Simulation summary

- MoMnP (P-62m): r2SCAN + spin-orbit coupling orbital moments (spins along c, Mo) -0.002 μB, orbital moments (spins along [120], Mo) -0.009 μB
- FrLiCdS2 (#119): r2SCAN+rVV10 energy above hull 0.0 meV/atom, density 5.21 g/cm³, formation energy with spin-orbit coupling -1.255 eV/atom
- Cs2NaCrO4 (#4): r2SCAN+U formation energy -2.01 eV per atom
- Mg7Zn2Ga2 (#12): DFT (r2SCAN) states at the Fermi level 0.34 per eV per atom
- Sr3RhN3 (#176): DFT (r2SCAN) nearest neighbours (Rh–N) 1.89 Å, nearest neighbours (Sr–N) 2.66 Å
- Ca5MnS6 (#12): DFT (r2SCAN) Neel temperature 4.5 K, mean field temperature 6.0 K, Curie Weiss temperature -6.0 K, magnon bandwidth 0.64 meV
- YSc2Ni2 (Cmc21): DFT (r2SCAN) elastic constant (C11) 91.6 GPa, elastic constant (C12) 81.5 GPa, elastic constant (C13) 73.3 GPa, elastic constant (C22) 121 GPa, elastic constant (C23) 62.1 GPa, elastic constant (C33) 103 GPa
- Ca5ZnPb3 (P63/mcm): DFT (r2SCAN) states at the Fermi level 0.73 per eV per atom
- Sr6TiO8 (Fm-3m), (100) surface, ending in O over Sr4O2, from the bulk band edges: DFT (r2SCAN) surface ionization energy 3.93 eV
- AgGaGeS4 (#82), V_{Ge}, in the growth limit that most favours this defect: r2SCAN with HSE06 band edges formation energy with Fermi level at valence band top (charge +2) 0.75 eV, formation energy with Fermi level at valence band top (charge +1) 1.52 eV, formation energy with Fermi level at valence band top (charge 0) 2.10 eV, formation energy with Fermi level at valence band top (charge -1) 4.33 eV, formation energy with Fermi level at valence band top (charge -3) 7.98 eV, formation energy with Fermi level at valence band top (charge -4) 10.60 eV
- TiTaCrRu (#99): DFT (r2SCAN) unscreened plasma energy of free electrons 4.92 eV, least unscreened plasma energy over polarisations 4.42 eV, lowest plasmon 15.92 eV, sunlight absorbed by an opaque piece 44 %, daylight through a 10 nm film 15 %, width of hyperbolic range 0.00 eV
- K3NaMg2Pb2 (#6): hybrid DFT (HSE06) theoretical band gap 0.00 eV
- ordered Hf0.25Zr0.75P (#164): DFT (r2SCAN) lattice constant a 3.697 Å, lattice constant c 25.00 Å, density 6.466 g/cm³, mean distance to the nearest neighbour 2.610 Å, shortest distance from P to its first shell of neighbours 2.570 Å, longest distance from P to its first shell of neighbours 2.731 Å
- film of InSe (0001) (P6_3/mmc) on tetragonal AlInP2 (100) [zincblende (110)]: r2SCAN+rVV10 with HSE06 band edges valence offset (film less substrate) 0.04 eV, conduction offset (film less substrate) -1.02 eV
- AgBi2S4 (Fd-3m): r2SCAN+rVV10 electrons per atom (filled shells, Ag 4d) 9.7, band centre from the Fermi level (filled shells, Ag 4d) -3.43 eV, electrons per atom (filled shells, Bi 6s) 1.9, band centre from the Fermi level (filled shells, Bi 6s) -10.06 eV, electrons per atom (filled shells, Bi 6p) 2.2, electrons per atom (filled shells, S 3p) 4.7
- BaRh (R-3m): r2SCAN+rVV10 field gradient Vzz (Ba) -2.58 ×10²¹ V/m², field gradient's asymmetry (Ba) 0.00, quadrupole coupling size (Ba) 14.7 MHz, highest NQR line (Ba) 7.37 MHz, field gradient Vzz (Rh) 3.45 ×10²¹ V/m², field gradient's asymmetry (Rh) 0.00
- Ca2La2Rh3 (#166): DFT (r2SCAN) theoretical band gap 0.00 eV
- CaB2C16 (Cm): DFT (r2SCAN) mean linear thermal expansion at 300 K in the full quasi-harmonic approximation by r2SCAN 1.8 10⁻⁶/K, share of the positive part of the expansion at 300 K that modes with a negative Grüneisen parameter cancel, by r2SCAN 64 %
- BiNiAtO6 (#163): r2SCAN+U electrons per atom (filled shells, Bi 6s) 1.8, band centre from the valence band top (filled shells, Bi 6s) -8.50 eV, electrons per atom (filled shells, Bi 6p) 1.1, band centre from the valence band top (filled shells, Bi 6p) -4.46 eV, electrons per atom (filled shells, Ni 3d) 8.2, band centre from the valence band top (filled shells, Ni 3d) -2.98 eV
- anatase TiO2 (I41/amd), interstitial Ti: r2SCAN with HSE06 band edges (remark: further charges may be stable) unpaired electrons (charge +4) 0.00, unpaired electrons (charge +3) 1
- C6H11N3 (#15), P_{N}, 8f (0.1, 0.07, 0.09), at equilibrium with the competing phases the host would decompose into: r2SCAN+rVV10 with HSE06 band edges (remark: further charges may be stable) formation energy with Fermi level in mid gap 1.24 eV
- wurtzite AlN, Ce_{Al}: r2SCAN with HSE06 band edges unpaired electrons (charge +1) 0.00, unpaired electrons (charge 0) 1, unpaired electrons (charge -1) 2
- Zr3Y on amorphous Al2O3: r2SCAN with HSE06 band edges (remark: a learned potential made the glass; doubtful) hole barrier 4.771 eV
- double perovskite Nd2MgTiO6: DFT (r2SCAN) bulk modulus 167 GPa
- LiBO2 (I-42d), temperature: 300: Boltzmann equation in r2SCAN mean lattice thermal conductivity at 300 K by the Boltzmann equation in r2SCAN 35.19 W/(m K), lattice thermal conductivity in r2SCAN at 300 K in the worst direction 33.9 W/(m K), mean width of the phonons, as a share of their frequency, at 300 K by the Boltzmann equation in r2SCAN 0.80 %, share of the lattice thermal conductivity that is tunnelling between modes at 300 K by the Boltzmann equation in r2SCAN 1.00 %
- FeCo3Ge (#63): DFT (r2SCAN) shear modulus 97 GPa
- TiMnNi2Pt2Al2 (#115): DFT (r2SCAN) magnetisation 0.56 T, spin polarisation at Fermi level 8 %
- Si2S (Cmcm): HSE06+D3 formation energy -0.27 eV per atom
- SnBi2 (C2/m): r2SCAN+rVV10 states at the Fermi level per eV per atom of its element (Sn 5s) 0.083, states at the Fermi level per eV per atom of its element (Sn 5p) 0.38, states at the Fermi level per eV per atom of its element (Bi 6s) 0.038, states at the Fermi level per eV per atom of its element (Bi 6p) 0.46
- InAs/AlxGa1−xSb (x = 0.6875) heterostructure, pseudomorphic on AlAs0.25Sb0.75(001): HSE06 + spin-orbit coupling electron barrier from the first layer into the second 1.30 eV, hole barrier from the first layer into the second -0.381 eV, theoretical first layer's gap 0.307 eV, theoretical second layer's gap 1.22 eV
- PbS2 (Pa-3): r2SCAN+rVV10 and r2SCAN strongest infrared line 120 cm-1, strongest infrared line's intensity 869 km/mol, total infrared intensity 919 km/mol, highest polar longitudinal frequency 189 cm-1
- BiInO4 (#13): hybrid DFT (HSE06) theoretical least direct gap 1.18 eV, theoretical band gap with spin-orbit coupling 1.22 eV